Calculated properties

Formula  Symmetry  System  Functional  Remark  ω_max(Γ) [1/cm]
Cu4La3P4O2  I4/mmm, #139  -  DFT-r2SCAN  without LO-TO splitting  442
Pb2PdSe2O6Cl2  P21/c, #14  -  DFT-r2SCAN  without LO-TO splitting  796
TaScN2O  Fmmm, #69  -  MACE-MPA-0 (machine-learned potential)  without LO-TO splitting  962
Ba3BN3  P4/mmm, #123  -  DFT-r2SCAN  has imaginary modes; without LO-TO splitting  1665
In3GaSe3S  R3m  at 2 GPa  r2SCAN+D3(BJ)  without LO-TO splitting  288
Mg3BeN2O  P4/mmm  -  MACE-MPA-0+D3(BJ) (machine-learned potential)  without LO-TO splitting  1265
V2MgO2F6  P1, #1  -  r2SCAN+U  without LO-TO splitting  933
WTiSiC3  P3m1  -  PET-OMat-S (machine-learned potential)  without LO-TO splitting  758
V3NbTi4Si4  I-42m, #121  -  DFT-PBEsol  without LO-TO splitting  412
spinel manganese thiochromite  Fd-3m, #227  -  DFT-r2SCAN  without LO-TO splitting  372
Sn2Ni2ScLa  P-3m1, #164  +2.25% shear strain between [11-20] and [0001]  DFT-PBEsol  without LO-TO splitting  234
SrGe2Te3  P-3m1, #164  -  DFT-PBEsol  without LO-TO splitting  163
NbCuO3  C2/m, #12  -  DFT-r2SCAN  without LO-TO splitting  884
AlLu3C  Pm-3m, #221  on the lattice of Y3AlC  SevenNet-l3i5 (machine-learned potential)  without LO-TO splitting  336
cesium tetrabromothallate(III)  P212121, #19  -  r2SCAN+rVV10  without LO-TO splitting  209
Ti2CaF10  C2, #5  -  DFT-r2SCAN  has imaginary modes; without LO-TO splitting  721